Computed values

r²SCAN gives CrAlIn2S6 in C2/c an electron occupation of the 5s subshell per indium atom of 0.9, an occupied In 5s band center relative to the valence band maximum of -6.59 eV, an electron occupation of the 5p subshell per indium atom of 1.5, an electron occupation of the 3p subshell per aluminum atom of 1.7, an electron occupation of the 3d subshell per chromium atom of 4.6 and an occupied Cr 3d band center relative to the valence band maximum of -2.18 eV.
r2SCAN with spin–orbit coupling predicts that rhombohedral bismuth(III) iodide has a thermoelectric power of the undoped crystal at 900 K with density-of-states scattering of -799 μV K⁻¹.
r²SCAN predicts that BaAlSi in P-6m2 has an ε2^inter(0.5 eV) of 0.08, an ε2^inter(0.75 eV) of 2.2, an ε2^inter(1 eV) of 15, an ε2^inter(1.25 eV) of 9.9, an ε2^inter(1.5 eV) of 5.0 and an ε2^inter(2 eV) of 10.
r2SCAN, from the optical spectrum predicts that Co7Fe in Fm-3m has a Drude plasma frequency of 7.07 eV.
HSE gives Rh4GaAlSn2 in Pmmm a minimum optical phonon frequency ω_min at the Γ point (imaginary modes negative) of 73.71 cm⁻¹.
MS2 predicts that InHOSe in P21/m has an electron effective mass m* of 0.20 m₀.
r2SCAN+rVV10 with HSE06 band edges predicts that C2/m CuAl(11-2) on P42/nmc ZrO2(100), fit 2 (remark: this method failed a lab check: a barrier's change between two metals on one substrate) has a barrier height ΦBn of 0.738 eV and a barrier height ΦBp of 4.95 eV.
DD-RSH-CAM gives interstitial H in Ag5(PO4)Se in P4/nmm a charge-state transition level (+1/0) referenced to the VBM of 1.83 eV and a charge-state transition level (+1/0) under the CBM of 0.02 eV.
HSE predicts that MnGaCl5 in C2/c has a max. abs. magnetic moment per Mn atom (within atomic spheres) of 4.43 μB.
r²SCAN predicts that the (130) surface of Nb6GaC4 in Cmcm has a workfunction of 4.04 eV.
r²SCAN gives Ce3AlC in Pm-3m a volume of 24.8 Å3/atom.
r²SCAN gives BiSc6S4 in Cmcm a CIE L* of 76, a CIELAB a* of 0.00, a b* value of 22 and a chroma in the CIE L*a*b* colour space of 22.
HSE gives tellurium-site nitrogen (N_Te) in SnHgAg2Te2S2 in C2 a charge-state transition level (0/−1) referenced to the VBM of 0.10 eV and a charge-state transition level (0/−1) under the CBM of 0.55 eV.
r²SCAN gives CaBF5 in C2/c (remark: elastically unstable) a mass density of 2.27 g/cm^3.
r2SCAN with HSE06 band edges gives interstitial Y in Y2(CN2)3 in C2/m a number of unpaired electrons per defect of charge +3 of 0.00 and a number of unpaired electrons per defect of charge +2 of 1.
r²SCAN gives CoRhPd in Cmcm an average Bader volume per Co atom of 10.1 Å^3, an average Bader volume per Rh atom of 15.1 Å^3 and an average Bader volume per Pd atom of 15.1 Å^3.
r2SCAN with HSE06 band edges predicts that Sb on Ge's site in Be2Ge2AsP3 in C2 has a number of unpaired electrons per defect of charge +1 of 0.00 and a number of unpaired electrons per defect of charge 0 of 1.
r2SCAN+U shifted to the HSE06 gap predicts that PbV(PO4)2 in C2/m has a zero-frequency electronic refractive index of 1.93, an optical permittivity ε_opt of 3.72, a n(589 nm) of 1.99, an optical birefringence (λ → ∞) of 0.141, a Δn at 589 nm of 0.169 and a reciprocal dispersive power of 20.
r2SCAN with HSE06 band edges gives cobalt on the magnesium site (Co_Mg) in CoMgBO4 in Pnma (growth conditions most conducive to defect formation) a formation energy in the +1 charge state with the Fermi level at the valence band maximum of -1.73 eV and a formation energy in the -1 charge state with the Fermi level at the valence band maximum of 5.00 eV.
HSE predicts that Mn_i migration in rutile germanium oxide (charge state +1, unpaired electrons: 4) (remark: At the lowest form or the saddle a carrier is only weakly bound, and spreads over much of the supercell) has a migration barrier along [0 0 1] of 0.89 eV.
r2SCAN with HSE06 band edges predicts that an yttrium-site vacancy (V_Y) in Y3LuO6 in C2 (Wyckoff site 4c, atomic coordinates 0.0, 0.28, 0.25) has a full width at half maximum of the emission band at 300 K for electron capture at charge -2 of 0.62 eV.
r2SCAN+rVV10 predicts that C15H11Cl2N3O2S in P-1 has a ΔEf of -0.13 eV per atom.
r2SCAN+rVV10 gives amorphous germanium-silicon-tellurium (42 at.% Ge, 22 at.% Si and 36 at.% Te) (remark: a learned potential made the glass) an optical relative permittivity ε_opt of 16.5 and an ε(0) of 22.2.
r²SCAN predicts that Ru3HfSc2Si3 in Amm2 has a shear elastic modulus of 108 GPa, an E-modulus of 270 GPa, a Poisson coefficient of 0.25, a mass density of 7.85 g/cm^3, a hydrostatic bulk modulus of 179 GPa and a universal elastic anisotropy index of 0.50.